DFT results

## manganese indium chromium sulfide (MnInCrS4) [Imma]
r2SCAN with spin–orbit coupling results
magnetic anisotropy constant: 0.029 MJ/m³
magnetic anisotropy energy: 0.013 meV per magnetic atom

## yttrium antimonide (Y5Sb4) [P63/mcm]
r2SCAN+rVV10 results
net moment: 0.19 μB/atom

## P63/mmc Ru(0001) on P4/mmm K2PdCl4(001)
r2SCAN+rVV10 with HSE06 band edges results
remark: this method failed a lab check: a barrier's change between two metals on one substrate
electron barrier: 1.90 eV
hole barrier: 1.15 eV

## cesium gold copper telluride (CsAuCuTe2) [Cmme]
PBEsol results
volume: 31.2 Å³/atom

## orthorhombic Cu3Sn(100)/trigonal GeO2(10-10) stack
r2SCAN+rVV10 results
shortest distance across: 2.06 Å

## TiH2Cl3 [P63/mmc]
r2SCAN+U+rVV10 results
hole mass (in the ab plane): 12 m_e
hole mass (along c): 0.96 m_e

## vanadium selenide (VSe2) [Cmce]
r2SCAN+rVV10 shifted to the HSE06 gap results
refractive index at long wavelengths: 3.87
electronic permittivity: 15.0
refractive index at 589 nm: 4.03
birefringence at long wavelengths: 0.764
birefringence at 589 nm: 0.681
onset of direct absorption at 1 per μm: 0.91 eV

## Zr2NiRu [Pmc21]
r2SCAN results
energy of formation: -0.48 eV/atom

## post-perovskite ZnGeO3
r2SCAN results
remark: doubtful
calculated smallest direct gap: 2.564 eV

## sodium gallium antimonide (NaGaSb4) [F222]
r2SCAN+rVV10 results
density: 5.05 g/cm³
energy above competing phases: 61 meV/atom
cohesive energy: 2.71 eV/atom

## Hf2CTe [R3m]
r2SCAN results
resistivity times mean free path along worst axis: 45.5 ×10⁻¹⁶ Ω m²

## white tin (Sn), +2% biaxial strain in the (110) plane, other dimensions held
GFN1-xTB (tight binding) results
remark: without LO-TO splitting
top optical phonon: 197 cm-1
measured: unstrained Sn (β-Sn, I41/amd): highest zone-centre phonon 132.5 cm⁻¹ (Γ5 mode, neutron scattering)

## cobalt germanide (CoGe2) [Fm-3m]
r2SCAN results
plasma frequency: 5.73 eV
rms Fermi velocity: 6.69 ×10⁵ m/s
resistivity times mean free path: 10.1 ×10⁻¹⁶ Ω m²

## CdZnSe2 [I-42d], Li on Cd's site, in the growth that favours it most
r2SCAN+rVV10 with HSE06 band edges results
formation energy with Fermi level at valence band top (charge +1): 1.29 eV
formation energy with Fermi level at valence band top (charge 0): 1.05 eV
formation energy with Fermi level at valence band top (charge -1): 1.12 eV

## ZnHfN2 [P3m1]
r2SCAN results
electron Frohlich coupling: 1.57
electron polaron binding: 116 meV
electron polaron mass: 1.4 m_e
hole Frohlich coupling: 1.10
hole polaron binding: 81 meV
hole polaron mass: 0.75 m_e

## ordered Ba0.625Sr0.125Ca0.25 [Cmcm]
r2SCAN results
mean Bader basin volume (Ba): 55.8 Å³
mean Bader basin volume (Sr): 56.3 Å³
mean Bader basin volume (Ca): 74.1 Å³